{"compound": "Mn₄Hg₂S₅Se", "space_group": "P3m1", "method": "DFT-r2SCAN", "magnetic moment per atom [μB/atom]": 1.67}
{"compound": "Be₂In₃Al₂Si₂N₉", "space_group": "Pna2₁", "method": "HSEsol", "magnetic moment per atom [μB/atom]": 0.00}
{"compound": "MgNiFeRuO6", "space_group": "R3", "method": "DFT-r2SCAN", "maximum on-site magnetic moment [μ_B]": 3.80, "μ_0M_s [T]": 0.69, "lowest energy among non-FM spin configurations, referenced to FM [meV per magnetic atom]": -171.4}
{"compound": "largely disordered ScSr on amorphous Al2O3 with 7 O/nm² between them", "method": "r2SCAN with HSE06 band edges", "remark": "a learned potential made the glass; doubtful", "p-type SBH [eV]": 5.285}
{"compound": "CoNiP₆", "space_group": "C2/m", "method": "DFT-r2SCAN", "volume-normalized absorption cross section of a small nanosphere in water (400–700 nm) [μm²/μm³]": 6.4, "volume-normalized absorption cross section of a small nanosphere in water (700–1350 nm) [μm²/μm³]": 3.4}
{"compound": "B3 ZnO", "system": "Cr(Zn)", "method": "r2SCAN with HSE06 band edges", "remark": "further charges may be stable", "emission FWHM at 300 K for hole capture in charge state +1 [eV]": 0.65}
{"compound": "Y3Ni2Sn7", "space_group": "Cmmm", "method": "DFT-r2SCAN", "ε′(633 nm)": -4.0, "imaginary part of the dielectric function at 633 nm": 21}
{"compound": "TlY₂Cu₃O₆", "space_group": "C2/m", "method": "r2SCAN+U", "bulk modulus K [GPa]": 119}